DFT results

| Crystal | Symmetry | Functional | Result |
|---|---|---|---|
| Sr$_2$Zn$_3$AlGe$_4$ | P$\bar{4}$m2 | r2SCAN | energy above the hull (EAH) 27 meV/atom; E$_{coh}$ per atom 3.12 eV atom⁻¹; N(E$_F$) 0.15 per eV per atom; bare electronic specific heat coefficient γ 3.6 mJ/(mol K²); density 5.56 g/cm³ |
| TaRuPtCu | F$\bar{4}$3m | r2SCAN | energy above the hull (EAH) 72 meV/atom; E$_{coh}$ per atom 6.35 eV atom⁻¹; N(E$_F$) 0.13 per eV per atom; bare electronic specific heat coefficient γ 1.20 mJ/(mol K²); density 15.42 g/cm³; formation energy with SOC -0.391 eV atom⁻¹ |
| ScPt$_6$Sb | P4/mmm | r2SCAN | energy above the hull (EAH) 60 meV/atom; E$_{coh}$ per atom 5.74 eV atom⁻¹; N(E$_F$) 0.40 per eV per atom; bare electronic specific heat coefficient γ 7.52 mJ/(mol K²); density 17.16 g/cm³; formation energy with SOC -0.618 eV atom⁻¹ |
| Hf$_3$Ir$_2$PdAl$_3$ | P$\bar{6}$2m | r2SCAN | energy above the hull (EAH) 0.0 meV/atom; E$_{coh}$ per atom 6.30 eV atom⁻¹; N(E$_F$) 0.49 per eV per atom; bare electronic specific heat coefficient γ 10.35 mJ/(mol K²); density 11.99 g/cm³; formation energy with SOC -0.953 eV atom⁻¹ |
| Y$_3$AgAl$_3$Ge$_2$ | P$\bar{6}$2m | r2SCAN | energy above the hull (EAH) 0.0 meV/atom; E$_{coh}$ per atom 4.43 eV atom⁻¹; N(E$_F$) 0.39 per eV per atom; bare electronic specific heat coefficient γ 8.28 mJ/(mol K²); density 5.44 g/cm³ |
| Sr$_2$CaRh$_4$As$_3$ | P$\bar{4}$m2 | r2SCAN | energy above the hull (EAH) 87 meV/atom; E$_{coh}$ per atom 4.43 eV atom⁻¹; N(E$_F$) 0.40 per eV per atom; bare electronic specific heat coefficient γ 9.4 mJ/(mol K²); density 7.23 g/cm³ |
| MoRu5Si4 | P4/mmm | r2SCAN | energy above the hull (EAH) 0.0 meV/atom; E$_{coh}$ per atom 6.13 eV atom⁻¹; N(E$_F$) 0.26 per eV per atom; bare electronic specific heat coefficient γ 6.1 mJ/(mol K²); density 9.28 g/cm³ |
| InSb$_2$Se$_3$ | P$\bar{3}$m1 | r2SCAN+rVV10 | energy above the hull (EAH) 26 meV/atom; E$_{coh}$ per atom 3.11 eV atom⁻¹; N(E$_F$) 0.013 per eV per atom; bare electronic specific heat coefficient γ 0.18 mJ/(mol K²); density 5.99 g/cm³; formation energy with SOC -0.380 eV atom⁻¹ |
| Hf$_6$AuGa | Pm$\bar{3}$ | r2SCAN | energy above the hull (EAH) 82 meV/atom; E$_{coh}$ per atom 5.82 eV atom⁻¹; N(E$_F$) 0.85 per eV per atom; bare electronic specific heat coefficient γ 16.00 mJ/(mol K²); density 13.84 g/cm³; formation energy with SOC -0.279 eV atom⁻¹ |
| Sr4SnBi | P4/mmm | r2SCAN | energy above the hull (EAH) 43 meV/atom; E$_{coh}$ per atom 2.94 eV atom⁻¹; N(E$_F$) 0.42 per eV per atom; bare electronic specific heat coefficient γ 5.94 mJ/(mol K²); density 4.43 g/cm³; formation energy with SOC -0.805 eV atom⁻¹ |
| HfTa4Fe5 | P4/mmm | r2SCAN | energy above the hull (EAH) 71 meV/atom; E$_{coh}$ per atom 6.22 eV atom⁻¹; N(E$_F$) 0.60 per eV per atom; bare electronic specific heat coefficient γ 14.0 mJ/(mol K²); density 13.45 g/cm³; formation energy with SOC -0.078 eV atom⁻¹ |
| Ba2AgZn2Al | Ibam | r2SCAN | energy above the hull (EAH) 58 meV/atom; E$_{coh}$ per atom 2.46 eV atom⁻¹; N(E$_F$) 0.59 per eV per atom; bare electronic specific heat coefficient γ 8.34 mJ/(mol K²); density 5.19 g/cm³ |
| PdCuSb$_4$ | P2$_1$/c | r2SCAN | energy above the hull (EAH) 61 meV/atom; E$_{coh}$ per atom 3.14 eV atom⁻¹; N(E$_F$) 0.48 per eV per atom; bare electronic specific heat coefficient γ 6.72 mJ/(mol K²); density 7.98 g/cm³; formation energy with SOC -0.109 eV atom⁻¹ |
| Sr$_6$Au$_2$P | Pnnm | r2SCAN | energy above the hull (EAH) 60 meV/atom; E$_{coh}$ per atom 3.02 eV atom⁻¹; N(E$_F$) 0.60 per eV per atom; bare electronic specific heat coefficient γ 12.78 mJ/(mol K²); density 4.24 g/cm³; formation energy with SOC -0.690 eV atom⁻¹ |
| YPtZn$_2$ | Cmcm | r2SCAN | energy above the hull (EAH) 33 meV/atom; E$_{coh}$ per atom 3.97 eV atom⁻¹; N(E$_F$) 0.54 per eV per atom; bare electronic specific heat coefficient γ 5.08 mJ/(mol K²); density 9.48 g/cm³; formation energy with SOC -0.773 eV atom⁻¹ |
| Gd2PCl2 | P-3m1 | r2SCAN+rVV10 | energy above the hull (EAH) 0.0 meV/atom; E$_{coh}$ per atom 5.20 eV atom⁻¹; N(E$_F$) 0.31 per eV per atom; bare electronic specific heat coefficient γ 3.70 mJ/(mol K²); density 5.45 g/cm³ |
| LaZr$_2$Sn | Cmcm | r2SCAN | energy above the hull (EAH) 0.0 meV/atom; E$_{coh}$ per atom 5.16 eV atom⁻¹; N(E$_F$) 0.81 per eV per atom; bare electronic specific heat coefficient γ 7.64 mJ/(mol K²); density 6.53 g/cm³; formation energy with SOC -0.516 eV atom⁻¹ |
| BaLa4In5 | P4/mmm | r2SCAN | energy above the hull (EAH) 32 meV/atom; E$_{coh}$ per atom 3.59 eV atom⁻¹; N(E$_F$) 0.55 per eV per atom; bare electronic specific heat coefficient γ 13.1 mJ/(mol K²); density 6.49 g/cm³ |
| ScMgHfAg | P4mm | r2SCAN | energy above the hull (EAH) 57 meV/atom; E$_{coh}$ per atom 3.83 eV atom⁻¹; N(E$_F$) 0.74 per eV per atom; bare electronic specific heat coefficient γ 6.92 mJ/(mol K²); density 7.08 g/cm³; formation energy with SOC -0.087 eV atom⁻¹ |
| U4TiO4Se4 | C2/m | r2SCAN | energy above the hull (EAH) 2 meV/atom; E$_{coh}$ per atom 6.27 eV atom⁻¹; N(E$_F$) 0.62 per eV per atom; bare electronic specific heat coefficient γ 19.0 mJ/(mol K²); density 8.69 g/cm³; formation energy with SOC -2.554 eV atom⁻¹ |
| NbAgZn$_6$ | P4/mmm | r2SCAN | energy above the hull (EAH) 65 meV/atom; E$_{coh}$ per atom 2.32 eV atom⁻¹; N(E$_F$) 0.40 per eV per atom; bare electronic specific heat coefficient γ 7.60 mJ/(mol K²); density 8.27 g/cm³ |
| AlCr$_4$Te$_8$ | F$\bar{4}$3m | r2SCAN+rVV10 | energy above the hull (EAH) 15 meV/atom; E$_{coh}$ per atom 3.42 eV atom⁻¹; N(E$_F$) 0.39 per eV per atom; bare electronic specific heat coefficient γ 11.8 mJ/(mol K²); density 5.88 g/cm³; formation energy with SOC -0.440 eV atom⁻¹ |
| Ta$_3$SiN | Cmcm | r2SCAN | energy above the hull (EAH) 84 meV/atom; E$_{coh}$ per atom 7.51 eV atom⁻¹; N(E$_F$) 0.33 per eV per atom; bare electronic specific heat coefficient γ 3.90 mJ/(mol K²); density 14 g/cm³; formation energy with SOC -0.842 eV atom⁻¹ |
| Y2Cu3 | Cmcm | r2SCAN | energy above the hull (EAH) 16 meV/atom; E$_{coh}$ per atom 4.21 eV atom⁻¹; N(E$_F$) 0.60 per eV per atom; bare electronic specific heat coefficient γ 7.10 mJ/(mol K²); density 6.24 g/cm³ |
| La$_2$YAlC | P4/mmm | r2SCAN | energy above the hull (EAH) 61 meV/atom; E$_{coh}$ per atom 4.97 eV atom⁻¹; N(E$_F$) 0.42 per eV per atom; bare electronic specific heat coefficient γ 5.00 mJ/(mol K²); density 5.01 g/cm³ |
| MnPt7 | Fm-3m | r2SCAN | energy above the hull (EAH) 0.0 meV/atom; E$_{coh}$ per atom 5.65 eV atom⁻¹; N(E$_F$) 1.15 per eV per atom; bare electronic specific heat coefficient γ 21.60 mJ/(mol K²); density 19.44 g/cm³; formation energy with SOC -0.260 eV atom⁻¹ |
| HfNbMo$_4$ | F$\bar{4}$3m | r2SCAN | energy above the hull (EAH) 83 meV/atom; E$_{coh}$ per atom 5.94 eV atom⁻¹; N(E$_F$) 0.56 per eV per atom; bare electronic specific heat coefficient γ 7.92 mJ/(mol K²); density 10.35 g/cm³; formation energy with SOC -0.058 eV atom⁻¹ |
| Ti$_2$Rh$_6$H | Fm$\bar{3}$m | r2SCAN | energy above the hull (EAH) 0.0 meV/atom; E$_{coh}$ per atom 5.55 eV atom⁻¹; N(E$_F$) 0.50 per eV per atom; bare electronic specific heat coefficient γ 10.62 mJ/(mol K²); density 10.43 g/cm³ |
| Ba$_2$MnTiSe$_6$ | P$\bar{3}$m1 | r2SCAN+rVV10 | energy above the hull (EAH) 33 meV/atom; E$_{coh}$ per atom 4.47 eV atom⁻¹; N(E$_F$) 0.10 per eV per atom; bare electronic specific heat coefficient γ 2.4 mJ/(mol K²); density 5.56 g/cm³ |
| Y$_2$InSi$_2$ | Pbam | r2SCAN | energy above the hull (EAH) 12 meV/atom; E$_{coh}$ per atom 4.74 eV atom⁻¹; N(E$_F$) 0.30 per eV per atom; bare electronic specific heat coefficient γ 3.60 mJ/(mol K²); density 5.26 g/cm³ |
| Ba$_2$Ca$_4$Ni | I4/mmm | r2SCAN | energy above the hull (EAH) 92 meV/atom; E$_{coh}$ per atom 2.38 eV atom⁻¹; N(E$_F$) 0.53 per eV per atom; bare electronic specific heat coefficient γ 8.68 mJ/(mol K²); density 2.45 g/cm³ |
| CoPdPt$_2$ | R$\bar{3}$m | r2SCAN | energy above the hull (EAH) 31 meV/atom; E$_{coh}$ per atom 5.15 eV atom⁻¹; N(E$_F$) 0.82 per eV per atom; bare electronic specific heat coefficient γ 7.76 mJ/(mol K²); density 16.14 g/cm³; formation energy with SOC -0.095 eV atom⁻¹ |